Calculated properties

Calculations on holes in Al2Sr2GeO7 (space group P21) with r2SCAN + SOC (remark: The holes are so heavy that they may hop rather than move in bands, which the calculation assumes) yield a Seebeck coefficient at 900 K (doping 1e+18 per cm³) of 818 μV/K, a Seebeck coefficient at 900 K (doping 1e+19 per cm³) of 620 μV/K, a Seebeck coefficient at 900 K (doping 1e+20 per cm³) of 421 μV/K and a Seebeck coefficient at 900 K (doping 1e+21 per cm³) of 222 μV/K. Calculations on mobile electrons in BiMgSr2Sb (space group Cmc21) with HSE06 + SOC yield a Seebeck coefficient at 900 K (doping 1e+18 per cm³) of -494 μV/K, a Seebeck coefficient at 900 K (doping 1e+19 per cm³) of -330 μV/K and a Seebeck coefficient at 900 K (doping 1e+20 per cm³) of -156 μV/K. Calculations on mobile electrons in LiNH3I (space group Cmc21) with HSE06 + SOC yield a Seebeck coefficient at 900 K (doping 1e+18 per cm³) of -515 μV/K, a Seebeck coefficient at 900 K (doping 1e+19 per cm³) of -319 μV/K and a Seebeck coefficient at 900 K (doping 1e+20 per cm³) of -141 μV/K. Calculations on holes in In2ZrBr6 (space group P4/mnc) with HSE06 + SOC yield a Seebeck coefficient at 900 K (doping 1e+18 per cm³) of 721 μV/K, a Seebeck coefficient at 900 K (doping 1e+19 per cm³) of 523 μV/K, a Seebeck coefficient at 900 K (doping 1e+20 per cm³) of 326 μV/K and a Seebeck coefficient at 900 K (doping 1e+21 per cm³) of 140 μV/K. With HSE06 + SOC, we obtain for holes in ScSbO4 (space group Cmmm) a Seebeck coefficient at 900 K (doping 1e+18 per cm³) of 713 μV/K, a Seebeck coefficient at 900 K (doping 1e+19 per cm³) of 515 μV/K, a Seebeck coefficient at 900 K (doping 1e+20 per cm³) of 319 μV/K and a Seebeck coefficient at 900 K (doping 1e+21 per cm³) of 147 μV/K. Calculations on holes in Ba3SnO4 (space group Pmn21) with r2SCAN + SOC yield a Seebeck coefficient at 900 K (doping 1e+18 per cm³) of 699 μV/K, a Seebeck coefficient at 900 K (doping 1e+19 per cm³) of 501 μV/K, a Seebeck coefficient at 900 K (doping 1e+20 per cm³) of 306 μV/K and a Seebeck coefficient at 900 K (doping 1e+21 per cm³) of 135 μV/K. With r2SCAN + SOC, we obtain for holes in WC-type ZrTe (remark: The undoped crystal's own electrons and holes change the coefficient by 10 μV/K or more up to 10²⁰ per cm³ at 300 K, up to 10²⁰ at 600 K and up to 10²¹ at 900 K, and the second set's often at heavier doping and lower temperature too. Those values hang on the overlap, and on giving electrons and holes the same relaxation time. r2SCAN can close a real gap. HSE06 gives these bands no gap) a Seebeck coefficient at 900 K (doping 1e+18 per cm³) of 26 μV/K, a Seebeck coefficient at 900 K (doping 1e+19 per cm³) of 27 μV/K, a Seebeck coefficient at 900 K (doping 1e+20 per cm³) of 39 μV/K and a Seebeck coefficient at 900 K (doping 1e+21 per cm³) of 74 μV/K. Calculations on holes in NaAuF4 (space group I4/mcm) with HSE06 + SOC yield a Seebeck coefficient at 900 K (doping 1e+18 per cm³) of 877 μV/K, a Seebeck coefficient at 900 K (doping 1e+19 per cm³) of 679 μV/K, a Seebeck coefficient at 900 K (doping 1e+20 per cm³) of 480 μV/K and a Seebeck coefficient at 900 K (doping 1e+21 per cm³) of 282 μV/K. Calculations on mobile electrons in GeSbS (space group Pnna) with HSE06 + SOC yield a Seebeck coefficient at 900 K (doping 1e+18 per cm³) of -687 μV/K, a Seebeck coefficient at 900 K (doping 1e+19 per cm³) of -489 μV/K, a Seebeck coefficient at 900 K (doping 1e+20 per cm³) of -293 μV/K and a Seebeck coefficient at 900 K (doping 1e+21 per cm³) of -111 μV/K. Calculations on holes in BiAgYb (space group P63mc) with r2SCAN + SOC (remark: The undoped crystal's own electrons and holes change the coefficient by 10 μV/K or more up to 10²¹ per cm³ at 300 K, up to 10²¹ at 600 K and up to 10²¹ at 900 K, and the second set's often at heavier doping and lower temperature too. Those values, of which some even have their sign reversed, hang on the overlap, and on giving electrons and holes the same relaxation time. r2SCAN can close a real gap) yield a Seebeck coefficient at 900 K (doping 1e+18 per cm³) of -83 μV/K, a Seebeck coefficient at 900 K (doping 1e+19 per cm³) of -83 μV/K, a Seebeck coefficient at 900 K (doping 1e+20 per cm³) of -83 μV/K and a Seebeck coefficient at 900 K (doping 1e+21 per cm³) of -89 μV/K. Calculations on electrons in X2-Lu2SiO5 (space group C2/c) with HSE06 + SOC yield a Seebeck coefficient at 900 K (doping 1e+18 per cm³) of -537 μV/K, a Seebeck coefficient at 900 K (doping 1e+19 per cm³) of -340 μV/K and a Seebeck coefficient at 900 K (doping 1e+20 per cm³) of -158 μV/K. Calculations on holes in TlNaCs2F6 (space group Fm-3m) with HSE06 + SOC (remark: The holes are so heavy that they may hop rather than move in bands, which the calculation assumes) yield a Seebeck coefficient at 900 K (doping 1e+18 per cm³) of 904 μV/K, a Seebeck coefficient at 900 K (doping 1e+19 per cm³) of 706 μV/K, a Seebeck coefficient at 900 K (doping 1e+20 per cm³) of 508 μV/K and a Seebeck coefficient at 900 K (doping 1e+21 per cm³) of 308 μV/K. Calculations on holes in BaYAgTe3 (space group Cmcm) with HSE06 + SOC yield a Seebeck coefficient at 900 K (doping 1e+18 per cm³) of 560 μV/K, a Seebeck coefficient at 900 K (doping 1e+19 per cm³) of 368 μV/K, a Seebeck coefficient at 900 K (doping 1e+20 per cm³) of 194 μV/K and a Seebeck coefficient at 900 K (doping 1e+21 per cm³) of 61 μV/K. With r2SCAN + SOC, we obtain for electrons in Cu2WTe4 (space group I-42m) (remark: The undoped crystal's own electrons and holes change the coefficient by 10 μV/K or more up to 10¹⁸ per cm³ at 600 K and up to 10¹⁹ at 900 K, and the second set's often at heavier doping and lower temperature too. Those values, of which some even have their sign reversed, hang on the gap, and on giving electrons and holes the same relaxation time. r2SCAN usually makes a gap too narrow. HSE06 gives these bands a gap of 0.95 eV) a Seebeck coefficient at 900 K (doping 1e+18 per cm³) of 204 μV/K, a Seebeck coefficient at 900 K (doping 1e+19 per cm³) of -171 μV/K, a Seebeck coefficient at 900 K (doping 1e+20 per cm³) of -380 μV/K and a Seebeck coefficient at 900 K (doping 1e+21 per cm³) of -204 μV/K. Calculations on mobile electrons in La2Si4CN6 (space group Pnma) with r2SCAN + SOC yield a Seebeck coefficient at 900 K (doping 1e+18 per cm³) of -693 μV/K, a Seebeck coefficient at 900 K (doping 1e+19 per cm³) of -494 μV/K, a Seebeck coefficient at 900 K (doping 1e+20 per cm³) of -298 μV/K and a Seebeck coefficient at 900 K (doping 1e+21 per cm³) of -112 μV/K. With r2SCAN + SOC, we obtain for mobile electrons in In2CaF8 (space group C2/m) a Seebeck coefficient at 900 K (doping 1e+18 per cm³) of -568 μV/K, a Seebeck coefficient at 900 K (doping 1e+19 per cm³) of -371 μV/K and a Seebeck coefficient at 900 K (doping 1e+20 per cm³) of -184 μV/K.